First-principles data

compound	symmetry	case	method	result	measured
monoclinic CrCl3	-	-	r2SCAN+U+rVV10 and HSE06	maximum polar-mode LO frequency ωLO 395 cm-1	-
MgHfO3	R3c, No. 161	-	r2SCAN meta-GGA	maximum thickness-shear electromechanical coupling coefficient k² 2.8 %; largest effective transverse piezoelectric coefficient of a clamped film 0.91 C/m²; energy-harvesting figure of merit FOM_max 5.7 GPa	-
La2S6O21	P-1, No. 2	-	r2SCAN shifted to the HSE06 gap	absorption threshold for vertical transitions at α = 1 μm⁻¹ 7.35 eV; calculated offset of the absorption onset above the band gap 0.01 eV; absorption threshold for vertical transitions at α = 10 μm⁻¹ 7.85 eV; α_direct at λ = 589 nm 0.00 per μm; theoretical maximum power conversion efficiency of a 0.5 μm thick solar cell from direct absorption 0.0 %	-
GaAl2SbP2	Cm, No. 8	-	DFT (PBEsol)	lowest zone-center optical phonon frequency (negative if imaginary) 73.52 cm-1	-
Mg5Ga2Sn	I4/mcm	-	r2SCAN meta-GGA	real part of the dielectric function at 633 nm -10; absorptive part ε2 of the complex permittivity for 633 nm light 28	-
Mo0.625Cr0.375Te2	P63/mmc	random alloy	r2SCAN+rVV10	energy of mixing 31.1 meV/atom; solid-solution interaction parameter W 0.398 eV per shared site; net magnetic spin moment μ_spin 0.00 μ_B/atom; ρ_calc 7.16 g/cm^3; deviation from Vegard's law, (V − V_Vegard)/V_Vegard 0.0 %	-
CuSiO3·H2O	R-3	-	DFT-LDA	formation enthalpy -1.81 eV/atom	formation enthalpy = -324.8 kcal/mol for CuSiO3(H2O) (dioptase)
In2SiF6	P6_3mc, No. 186	-	r2SCAN meta-GGA	occupation n_5s per In atom 1.9; DOS-weighted average of E − E_VBM over occupied In 5s states -1.02 eV; occupation n_5p per In atom 0.4; DOS-weighted average of E − E_VBM over occupied In 5p states -4.18 eV; occupation n_3p per Si atom 0.7; DOS-weighted average of E − E_VBM over occupied Si 3p states -6.46 eV	-
SrLaCuS3	Pnma, No. 62	-	r2SCAN meta-GGA	lattice vibrational free energy at 50 K 31 meV/atom; lattice vibrational free energy at 100 K 27 meV/atom; lattice vibrational free energy at 200 K 8 meV/atom; lattice vibrational free energy at 298 K -22 meV/atom; lattice vibrational free energy at 600 K -157 meV/atom; lattice vibrational free energy at 1000 K -395 meV/atom	-
Na2TeCl4Br2	I4/mmm	-	DFT (PBEsol)	formation enthalpy -1.05 eV/atom	-
Ba2MnTeO6	Fm-3m	-	r2SCAN+U	energy above the convex hull 0.0 meV/atom; ρ_calc 6.59 g/cm^3; formation energy with SOC -2.407 eV/atom	-
LaCuW2O8	P-1, No. 2	-	HSE06 hybrid DFT	calculated Eg (direct) 2.70 eV	-